Within DFT-r2SCAN, ZnIn2GeN4 (No. 121) is found to have a unit-cell volume (16 atoms) of 214.1 Å³.
BaPb4S5 (No. 71) was studied in DFT-PBEsol, where its unit-cell volume equals 537.3 Å³ and its number of atoms in the cell equals 20.
Within r2SCAN+D3(BJ), Ta5Se2 (I4/mmm) is found to have a unit-cell volume (14 atoms) of 261.4 Å³.
MgTi5Ga3 (No. 193) was studied in DFT-r2SCAN, where its unit-cell volume (18 atoms) equals 292.0 Å³.
Within TM, CdO (No. 225) is found to have a unit-cell volume of 105.4 Å³ and a number of formula units Z of 4.
LiInPCl (No. 187) was studied in DFT-PBE, where its unit-cell volume (4 atoms) equals 108.1 Å³ and its volume per atom equals 27.01 Å³.
CaMg4O5 (C2/m) was studied in DFT-r2SCAN, where its unit-cell volume (20 atoms) equals 204.8 Å³ and its volume per atom equals 10.24 Å³.
Zn2Ti5N4 (No. 164) was studied in DFT-r2SCAN, where its unit-cell volume equals 123.5 Å³ and its number of formula units Z equals 1.
Within DFT-HSE06, Ca2Ti2SnSiO10 (No. 5) is found to have a unit-cell volume of 397.2 Å³ and a number of formula units Z of 2.
Within DFT-r2SCAN, La2PtGe (No. 11) is found to have a unit-cell volume of 214.0 Å³, a number of atoms in the cell of 8 and a volume per atom of 26.75 Å³.
RbZnAs (No. 187) was studied in DFT (LDA), where its unit-cell volume (Z = 1) equals 80.42 Å³.
MgHgSn2P4 (No. 82) was studied in DFT-HSE06, where its unit-cell volume equals 401.8 Å³ and its number of formula units Z equals 2.